Q: What does DFT-r2SCAN give for SnB4O7 (space group Pmn21) (remark: signs depend on the cell's orientation)?
A: The ionic Pockels coefficient r33 is 6.51 pm/V, the ionic Pockels coefficient r42 is 5.53 pm/V, the ionic Pockels coefficient r13 is 3.80 pm/V, the ionic Pockels coefficient r51 is 1.83 pm/V and the ionic Pockels coefficient r23 is 0.23 pm/V.

Q: What does DFT-r2SCAN give for Nd4Na5Ge4O16F (space group I-4) (remark: signs depend on the cell's orientation)?
A: The ionic Pockels coefficient r63 is 0.65 pm/V, the ionic Pockels coefficient r41 is 0.27 pm/V, the ionic Pockels coefficient r13 is -0.38 pm/V and the ionic Pockels coefficient r51 is 0.11 pm/V.

Task: estimate the DFT-r2SCAN result for MgLaON (space group Pca2_1) (remark: signs depend on the cell's orientation).
Answer: ionic Pockels coefficient r13 3.00 pm/V, ionic Pockels coefficient r51 2.68 pm/V, ionic Pockels coefficient r33 1.79 pm/V, ionic Pockels coefficient r23 2.50 pm/V and ionic Pockels coefficient r42 0.35 pm/V

Q: What does DFT-r2SCAN give for Ba5HfN4F2 (space group Amm2) (remark: signs depend on the cell's orientation)?
A: The ionic Pockels coefficient r42 is 6.11 pm/V, the ionic Pockels coefficient r23 is 4.63 pm/V, the ionic Pockels coefficient r51 is -3.41 pm/V, the ionic Pockels coefficient r33 is -3.96 pm/V and the ionic Pockels coefficient r13 is -0.71 pm/V.

Q: What does DFT-r2SCAN give for SrZnAsO5H (space group P2_12_12_1) (remark: signs depend on the cell's orientation)?
A: The ionic Pockels coefficient r41 is -0.41 pm/V, the ionic Pockels coefficient r63 is -0.26 pm/V and the ionic Pockels coefficient r52 is -0.25 pm/V.

Task: estimate the r2SCAN and r2SCAN+rVV10 result for Au2BaGeSe2S2 (space group C2) (remark: signs depend on the cell's orientation).
Answer: ionic Pockels coefficient r61 3.50 pm/V, ionic Pockels coefficient r63 -2.48 pm/V, ionic Pockels coefficient r43 -2.38 pm/V, ionic Pockels coefficient r32 -0.24 pm/V, ionic Pockels coefficient r22 0.12 pm/V and ionic Pockels coefficient r52 -0.06 pm/V

Q: What does DFT-r2SCAN give for γ-manganese tetraphosphide (remark: signs depend on the cell's orientation)?
A: The ionic Pockels coefficient r33 is -0.27 pm/V, the ionic Pockels coefficient r31 is -0.10 pm/V, the ionic Pockels coefficient r53 is -0.07 pm/V, the ionic Pockels coefficient r11 is -0.10 pm/V, the ionic Pockels coefficient r23 is -0.18 pm/V and the ionic Pockels coefficient r42 is -0.12 pm/V.

Task: estimate the DFT-r2SCAN result for AlPO4 (aluminum phosphate) (space group P2_1) (remark: signs depend on the cell's orientation).
Answer: ionic Pockels coefficient r12 0.14 pm/V, ionic Pockels coefficient r41 -0.06 pm/V, ionic Pockels coefficient r52 -0.03 pm/V, ionic Pockels coefficient r63 -0.01 pm/V, ionic Pockels coefficient r43 0.03 pm/V and ionic Pockels coefficient r61 -0.01 pm/V

Q: What does DFT-r2SCAN give for defect chalcopyrite Al2HgSe4 (remark: signs depend on the cell's orientation)?
A: The ionic Pockels coefficient r41 is -2.36 pm/V, the ionic Pockels coefficient r63 is -2.12 pm/V, the ionic Pockels coefficient r51 is 0.29 pm/V and the ionic Pockels coefficient r13 is -0.01 pm/V.

Task: estimate the r2SCAN and r2SCAN+rVV10 result for Ag2CdSnS4 (space group Pc) (remark: signs depend on the cell's orientation).
Answer: ionic Pockels coefficient r11 -2.10 pm/V, ionic Pockels coefficient r21 1.43 pm/V, ionic Pockels coefficient r62 1.08 pm/V, ionic Pockels coefficient r31 1.39 pm/V, ionic Pockels coefficient r53 1.02 pm/V and ionic Pockels coefficient r23 0.13 pm/V

Task: estimate the DFT-r2SCAN result for SnZrMg2O6 (space group R3) (remark: signs depend on the cell's orientation).
Answer: ionic Pockels coefficient r33 2.57 pm/V, ionic Pockels coefficient r13 -1.85 pm/V, ionic Pockels coefficient r22 -0.66 pm/V, ionic Pockels coefficient r11 0.35 pm/V, ionic Pockels coefficient r41 0.38 pm/V and ionic Pockels coefficient r51 0.39 pm/V

Q: What does DFT-r2SCAN give for alpha-tellurium dioxide (remark: signs depend on the cell's orientation)?
A: The ionic Pockels coefficient r41 is -0.51 pm/V.